Simulation summary

crystal  space group  method  result
Gd4PtSi3  Pm  DFT-r2SCAN  states at Fermi level with spin-orbit coupling 0.56 per eV per atom
Yb2OS2  P21/c  DFT-r2SCAN  states at Fermi level with spin-orbit coupling 0.43 per eV per atom
Ba2Au3ZnIn4  P-4m2  DFT-r2SCAN  states at Fermi level with spin-orbit coupling 0.52 per eV per atom
Zr2CTe  R3m  DFT-r2SCAN  states at Fermi level with spin-orbit coupling 0.18 per eV per atom
Ti2AuSn  P4/mmm  DFT-r2SCAN  states at Fermi level with spin-orbit coupling 0.33 per eV per atom
B33 HfNi  Cmcm  DFT-r2SCAN  states at Fermi level with spin-orbit coupling 0.58 per eV per atom; cohesive energy with spin-orbit coupling 5.80 eV/atom
MgPtAl5  P4/mmm  DFT-r2SCAN  states at Fermi level with spin-orbit coupling 0.31 per eV per atom; cohesive energy with spin-orbit coupling 3.92 eV/atom
PdAu3I8  C2/m  r2SCAN+rVV10  states at Fermi level with spin-orbit coupling 0.50 per eV per atom